Computed values

With r²SCAN, we obtain for W3N2 (R-3m, #166) a density of 17.06 g/cm³, a mean distance to the nearest neighbour of 2.163 Å, a lattice constant a of 2.839 Å, a lattice constant c of 24.25 Å and a mean distance from the W site to its first shell of neighbours of 2.181 Å.

Calculations on Ca2IrO4 (Pbca) with PBEsol+U yield a static dielectric constant of 24.

Calculations on SrPtO3 (P63/mmc, #194) with r2SCAN+rVV10 yield a volume of 14 Å³/atom.

With LDA, we obtain for CsInTlBi (R3m, #160) (in the unit cell of CsLiTlBi) a theoretical smallest direct gap of 0.284 eV.

With r2SCAN+rVV10, we obtain for In2SnSe (I-42d, #122) a volume of 33 Å³/atom.

With r2SCAN+D3(BJ), we obtain for a sheet of PH4Br (P4/nmm) (1 layer) a cleavage energy of 0.6 J/m2.

With BEEF-vdW, we obtain for Sn2TeSe (P-6m2) a density of states within about 0.2 eV of the Fermi level of 0.122 states/eV per atom.

With r²SCAN, we obtain for tetragonal sodium thiophosphate (P-421c, #114) an electron Frohlich coupling of 2.91, an electron polaron binding of 81 meV, an electron polaron mass of 1.1 m_e, a hole Frohlich coupling of 3.98, a hole polaron binding of 112 meV and a hole polaron mass of 3.2 m_e.

With PBEsol, we obtain for SrMg2H6 (P-31m) (-0.75% biaxial strain in the (11-20) plane) (remark: without LO-TO splitting) a highest zone-center phonon frequency of 1331 cm-1.

Calculations on Sr2MgPt (R3m, #160) with r2SCAN+rVV10 yield an exfoliation energy of 36.6 meV/Å², an exfoliation energy of 162 meV/atom, a layer states at Fermi level of 0.58 per eV per atom, a layer work function of 2.60 eV and a layer thickness between outermost nuclei of 4.08 Å.

Calculations on SrMgGe (Pnma, #62) with r²SCAN yield a nearest neighbours (Mg–Ge) of 2.80 Å and a nearest neighbours (Sr–Ge) of 3.25 Å.

Calculations on MgPb3S4 (R-3m, #166) with PET-OMAD-S (machine-learned potential) yield an elastic constant C44 of 42.74 GPa, a Poisson's ratio (Hill average) of 0.304, a longitudinal speed of sound in a polycrystal of 3.695 km/s, a transverse speed of sound in a polycrystal of 1.962 km/s and an elastic Debye temperature of 227.7 K.